crystal  symmetry  functional  calculated energy difference ΔE (absorption onset minus band gap) [eV]  direct absorption onset at α = 10 μm⁻¹ [eV]  absorption coefficient at 589 nm from direct transitions [per μm]  theoretical maximum power conversion efficiency of a 0.5 μm thick solar cell from direct absorption [%]
YSr2LiTe4  P2/m, #10  r2SCAN+rVV10 shifted to the HSE06 gap  1.14  2.87  0.30  9.8
MnMgBr6  P-31m, #162  r2SCAN+U+rVV10 shifted to the HSE06 gap  0.29  1.49  32  24.5